DFT results

CsSnPO₄ [P-3] | r2SCAN meta-GGA | unit cell volume (14 atoms) 262.1 Å³ | volume per atom 18.72 Å³
W₃SiGe₅ [C2] | PET-OMAD-S (machine-learned potential) | unit-cell volume (18 atoms) 263.3 Å³
Sc4RuAl3 [Im-3m] | r2SCAN meta-GGA | unit cell volume (16 atoms) 294.9 Å³
NbRu₂ [Immm] | r2SCAN meta-GGA | conventional cell volume 90.36 Å³ | number of formula units Z 2
BeZrO₃ [R-3c] | r2SCAN meta-GGA | unit-cell volume (hexagonal axes) 319.5 Å³ | number of formula units Z 6
HfTiGe₂Si₂ [C2] | SevenNet-0 (machine-learned potential) | volume of the unit cell (12 atoms) 192.4 Å³
MgO [F-43m] | DFT (PBEsol) | volume of the unit cell 95.55 Å³ | number of atoms in the cell 8 | volume per atom 11.94 Å³
Ge₂SSe [Pmm2] | PET-OMat-S (machine-learned potential) | cell volume (4 atoms) 89.81 Å³
Li2NpSe3 [Cmmm] | r2SCAN meta-GGA | volume of the unit cell 296.9 Å³ | number of formula units Z 2 | volume per atom 24.74 Å³
ScNiCuAl [P-3m1] | DFT (PBEsol) | unit cell volume (8 atoms) 116.6 Å³
Zr₄Rh₄In₃Ga [Imm2] | DFT (PBEsol) | unit cell volume (24 atoms) 427.1 Å³
K₂Hg₂BiSb [P-6m2] | MACE-MPA-0+D3(BJ) (machine-learned potential) (remark: doubtful: it relaxed to a cell whose proportions differ from the given one's by over 8%) | volume of the conventional unit cell 197.9 Å³ | number of atoms in the cell 6
NdCrMnB₆ [Imm2] | r2SCAN meta-GGA | unit cell volume 169.9 Å³ | number of atoms in the cell 18
Sr₃InP₃ [Pnma] | r2SCAN meta-GGA | cell volume (Z = 4) 777.6 Å³ | volume per atom 27.77 Å³
Cr₂O₃F [Amm2] | HSE06 hybrid DFT | conventional cell volume 118.8 Å³ | number of formula units Z 2
Ni₅O₈ [P3₁21] | r2SCAN+U | unit cell volume 369.7 Å³ | number of formula units Z 3
Y₆AlGaCN [F-43m] | r2SCAN+rVV10 | volume of the conventional unit cell 884.8 Å³ | number of formula units Z 4
Pt₂NiPdTe₈ [P-1] | r2SCAN+rVV10 | unit cell volume (12 atoms) 291.4 Å³
Cd₃ZnS₄ [P-43m] | r2SCAN+rVV10 | unit cell volume 187.5 Å³ | number of formula units Z 1 | volume per atom 23.44 Å³
orthorhombic PdS2 [Pbca] | DFT-LDA | conventional cell volume 212.2 Å³ | number of atoms in the cell 12
InUF6 [Fm-3m] | r2SCAN+U | unit-cell volume 882.9 Å³ | number of atoms in the cell 32
Pd₈CuAg [P4/m] | MACE-MPA-0 (machine-learned potential) | conventional cell volume 154.3 Å³ | number of atoms in the cell 10
Zr2TiSn [P4/mmm] | HISS | conventional cell volume 83.55 Å³ | number of formula units Z 1
B₂PN [Amm2] | rev-vdW-DF2 | cell volume 97.88 Å³ | number of formula units Z 2
In₃Lu₄Ga [P4/mmm] | DFT (PBEsol) | unit-cell volume 183.7 Å³ | number of atoms in the cell 8
goslarite (ZnSO₄·7H₂O) | MS2 | volume of the conventional unit cell (Z = 4) 968.8 Å³
Sc₂Si₃ [Fdd2] | r2SCAN meta-GGA | cell volume (40 atoms) 660.0 Å³
ZnHfF₆ [Fm-3m] | PET-OMat-S (machine-learned potential) | volume of the conventional unit cell 534.5 Å³ | number of formula units Z 4
Lu₃InS₆ [R-3] | r2SCAN meta-GGA | unit cell volume (hexagonal axes, Z = 6) 1435 Å³
TiSn₃O₆ [R3] | r2SCAN meta-GGA | unit cell volume (hexagonal axes) 507.0 Å³ | number of formula units Z 3 | volume per atom 16.90 Å³
SrPbH₆ [R-3] | SevenNet-l3i5 (machine-learned potential) (remark: doubtful) | unit cell volume (hexagonal axes) 271.4 Å³ | number of formula units Z 3
BaPa₂O₆ [Pnma] | r2SCANh | cell volume V (Z = 4) 621.0 Å³ | volume per atom 17.25 Å³